Computed values

Calculations on CsAgSe in P4/nmm with HSE06+D3 yield a ΔEf of -0.81 eV atom⁻¹.
With r²SCAN, we obtain for LiMnP in #129 a net magnetization of 0.00 μB/atom.
With PBE+D3(BJ), we obtain for rock-salt BaTe (+2% isotropic strain within the (110) plane) an orientationally averaged effective hole mass (harmonic average) of 0.285 mₑ, a total energy per atom referenced to zero strain of 6.536 meV/atom and an average in-plane normal stress (+ tensile, − compressive) of 1.194 GPa.
With r²SCAN, we obtain for Ca2RhH6 in #139 a ΔEf of -0.64 eV atom⁻¹.